Formula & Space group & Case & Method & Result \\
\hline
orthorhombic Ta2TiW3 & Cmmm & - & MACE-MPA-0 (machine-learned potential) & lowest optical phonon at the zone centre (negative if imaginary) 51.85 cm⁻¹ \\
YSc2GaN4 & Pmm2 & on the lattice of YIn2GaN4 & DFT (PBEsol) & lowest optical phonon at the zone centre (negative if imaginary) 117.1 cm⁻¹ \\
monoclinic InSSb & P2_1/m & - & PET-OMat-S (machine-learned potential) & lowest optical phonon at the zone centre (negative if imaginary) 38.75 cm⁻¹ \\
cubic CrO4Sn & P2_13 & - & r2SCAN meta-GGA & lowest optical phonon at the zone centre (negative if imaginary) 58.88 cm⁻¹ \\
tetragonal CuHfSi2 & P4/nmm & - & DFT (PBEsol) & lowest optical phonon at the zone centre (negative if imaginary) 108.2 cm⁻¹ \\
trigonal IO6RhSr & P312 & - & DFT (PBEsol) & lowest optical phonon at the zone centre (negative if imaginary) 126.0 cm⁻¹; mean electronic relative permittivity 5.729; long-wavelength refractive index (mean over directions) 2.393; birefringence (extraordinary less ordinary index) -0.787 \\
tetragonal Ag2CoCuN2Sr4 & I4/mmm & - & HISS & lowest optical phonon at the zone centre (negative if imaginary) 25.54 cm⁻¹ \\
tetragonal GeO8SnZr2 & I-4 & - & PET-MAD-S 1.6 (machine-learned potential) & lowest optical phonon at the zone centre (negative if imaginary) 34.67 cm⁻¹ \\